Computed values

Al3Pb [Pm-3m] | rSCAN (remark: doubtful) | N(E) within ~0.4 eV of E_F 0.463 states/eV per atom
HfNbCSi [P4/mmm] | PET-OMat-S (machine-learned potential) | stiffness matrix element C44 48.14 GPa | polycrystalline Poisson's ratio ν (Hill average) 0.289 | longitudinal wave speed c_L in a polycrystal 5.548 km s⁻¹ | polycrystalline transverse sound velocity 3.020 km s⁻¹ | θ_D from elastic constants 405.7 K
BaCu2P2 [I4/mmm] | r2SCAN+rVV10 | width of the transparency window above the lowest plasmon 0.00 eV | spectral width of the hyperbolic region 0.06 eV | C* (CIE L*C*h) 9 | L* 54 | CIE a* 5 | yellowness (b*) -8
zinc tungstate (ZnWO4) [F-43m] | DFT (PBE) | D_calc 3.28 g/cm^3 | E_compound − E_competing phases -43 meV per atom | cohesive energy per atom 5.63 eV per atom; vs experiment: ZnWO4 (sanmartinite (wolframite type), P2/c): density 7.872 g/cm³ (298 K, X-ray density, X-ray diffraction)